DFT results

Formula  Symmetry  Case  Functional  Remark  Result
RhSbO4  P2_1/c  -  DFT (r2SCAN)  -  energy separation between the two highest valence bands 0.58 eV
CsCrCl3  C2/c  Cr 2p, reference: chromium, in space group 229  DFT (r2SCAN)  -  initial-state core-level shift -1.84 eV
monolayer WSSe (Se side down)/Ir(110)  -  -  r2SCAN+rVV10  -  unrelaxed work of adhesion 1.697 J/m2; monolayer–substrate separation 2.318 Å; work function Φ of the contact 4.847 eV
ordered Sn0.25Ge0.5Si0.25O2  Immm  -  SevenNet-l3i5 (machine-learned potential)  -  lowest zone-centre optic mode frequency (negative when imaginary) -157.0 cm⁻¹
Ag16Zn8MoSi7O32  P1  -  r2SCANh  -  ΔH_f -1.56 eV per atom
VFe2Pt  P4/mmm  -  DFT (r2SCAN)  -  R(450 nm) 63 %; R(550 nm) 65 %; R(633 nm) 63 %; R(650 nm) 63 %
LaIr2B2C  I4/mmm  -  DFT (r2SCAN)  -  EFG V_zz (La) 1.18 ×10²¹ V/m²; quadrupole asymmetry parameter for lanthanum 0.00; absolute value of eQV_zz/h at the lanthanum nucleus 5.86 MHz; highest La NQR frequency 1.26 MHz; quadrupole asymmetry parameter for boron 0.00
Sr5Sb3O  I4/mcm  -  r2SCAN+rVV10  -  electron effective mass in the ab plane 0.74 m0; m_e* along c 34 m0
bcc W(110)/tetragonal PbTiO3(100) interface  -  -  r2SCAN+rVV10  -  shortest film–substrate distance 2.05 Å; dipole potential step across the interface 1.31 eV
monolayer antimonene/HfTe2  -  -  r2SCAN+rVV10  -  unrelaxed work of adhesion 0.236 J/m2; monolayer–substrate separation 3.55 Å; work function Φ of the contact 4.88 eV; vacuum-level shift ΔE_vac upon sheet adsorption -0.0312 eV
LiMgSc5V2N8  P3m1  -  DFT-PBEsol  -  ΔH_f -1.57 eV per atom
CsBiNb2O7  Pmc21  -  DFT (r2SCAN)  -  maximum thickness-shear electromechanical coupling coefficient k² 20.4 %; largest thin-film piezoelectric coefficient e_31,f 1.15 C/m2; max. energy harvesting FoM 3.9 GPa
PdSeBr3  C2/c  -  r2SCAN+rVV10  -  n(Pd 4d) per atom summed over filled states 8.9; VBM-referenced center of mass of the occupied Pd 4d partial DOS -2.12 eV; n(Se 4p) per atom summed over filled states 3.7; n(Br 4p) per atom summed over filled states 5.3; VBM-referenced center of mass of the occupied Br 4p partial DOS -2.44 eV
cattierite (CoS2)  -  -  DFT (r2SCAN)  -  perceptual lightness L* 67
RaCd2P2  P-3m1  -  r2SCAN+rVV10  -  ΔH_f -0.68 eV per atom
Cr3Sn  Pm-3n  -  r2SCAN-L  -  calculated band gap E_g 0.00 eV
AgPtO3  Cmcm  -  r2SCANh  -  ΔH_f -0.32 eV per atom
Ba3GeO5  R3m  -  DFT (r2SCAN)  -  bandgap pressure coefficient α_P 18.3 meV/GPa; calculated volume deformation potential of the band gap a_V -1.38 eV; calculated change in the smallest direct energy gap per unit volumetric strain -1.38 eV; bulk modulus (K) 75.1 GPa
orthorhombic La2Ti2O7  Cmc2_1  hole transport  HSE06 + spin-orbit coupling  -  thermopower S with 1e+18 carriers/cm³ at 900 K 820 uV/K; thermopower S with 1e+19 carriers/cm³ at 900 K 622 uV/K; thermopower S with 1e+20 carriers/cm³ at 900 K 424 uV/K; thermopower S with 1e+21 carriers/cm³ at 900 K 230 uV/K
La2Co3Si5  Ibam  -  DFT (r2SCAN)  -  lanthanum 5d density of states at the Fermi energy per eV per lanthanum atom 0.47; lanthanum 4f density of states at the Fermi energy per eV per lanthanum atom 0.078; cobalt 3d density of states at the Fermi energy per eV per cobalt atom 0.81; silicon 3p density of states at the Fermi energy per eV per silicon atom 0.25
Cu8Ge3  C2/m  (112) surface  DFT (r2SCAN)  -  γ_surf 0.94 J/m2
Sc2TeO6  P321  -  DFT (r2SCAN)  -  n(Sc 3d) per atom summed over filled states 1.1; VBM-referenced center of mass of the occupied Sc 3d partial DOS -2.48 eV; n(Te 5s) per atom summed over filled states 0.7; VBM-referenced center of mass of the occupied Te 5s partial DOS -8.82 eV; n(Te 5p) per atom summed over filled states 1.2; VBM-referenced center of mass of the occupied Te 5p partial DOS -5.04 eV
RaCoAm2S5  I4/mcm  -  DFT (r2SCAN)  -  resistivity–mean free path product along the worst axis 127 ×10⁻¹⁶ Ω m²; spin polarization of the current 100 %
SrAu2SiSe4  I222  -  r2SCAN+rVV10  -  electron band mass 0.26 m0
Sr2GeO4  Pna2_1  -  DFT (r2SCAN)  -  effective mass of electrons along the crystallographic b axis 0.42 m0; m_e* along c 0.42 m0; m_e*[100] 0.44 m0
La2MgIn5  I4/mmm  -  DFT (r2SCAN)  -  Drude plasma energy ħΩ_p 4.62 eV; Fermi velocity v_F (rms) 7.15 ×10⁵ m/s; product of electrical resistivity ρ and carrier mean free path λ 17.8 ×10⁻¹⁶ Ω m²; minimum plasma frequency 4.46 eV; ω_p,max 4.70 eV; ρλ product along the best axis 17.1 ×10⁻¹⁶ Ω m²
LaNiZnGa  R3m  -  DFT (r2SCAN)  -  ρλ perpendicular to the c-axis 11.38 10⁻¹⁶ Ω m²; ρλ product along [001] 15.89 10⁻¹⁶ Ω m²
AuPS4  P-1  holes  r2SCAN + spin-orbit coupling  The undoped crystal's own electrons and holes change the coefficient by 10 μV/K or more up to 10¹⁸ per cm³ at 900 K, and the second set's often at heavier doping and lower temperature too. Those values hang on the gap, and on giving electrons and holes the same relaxation time. r2SCAN usually makes a gap too narrow. HSE06 gives these bands a gap of 1.90 eV  peak relaxation-time-normalized power factor at 300 K 4.6 ×10¹⁰ W/(m K² s); peak relaxation-time-normalized power factor at 600 K 12 ×10¹⁰ W/(m K² s); peak relaxation-time-normalized power factor at 900 K 16 ×10¹⁰ W/(m K² s)
Mg8Rh4B  Fd-3m  -  DFT (r2SCAN)  -  relative volume increase due to zero-point motion 0.58 % of volume; equilibrium volume at 300 K 17.45 Å3/atom; mass density at 300 K 4.52 g/cm^3; static bulk modulus B_0 82 GPa; bulk modulus at 0 K 80 GPa; bulk modulus at 300 K 78 GPa
ordered Zr1.5Ti1.5Te2  Amm2  uniaxial strain ∥ [100]: +2%  r2SCAN+D3(BJ)  without LO-TO splitting  highest Γ-point phonon frequency 250 cm⁻¹
Fr3WH7  Fmm2  -  DFT (r2SCAN)  -  magnetization M 0.00 μ_B/atom
Pd6CuAg2  C2/m  -  DFT (r2SCAN)  -  density of states at the Fermi level 0.96 per eV per atom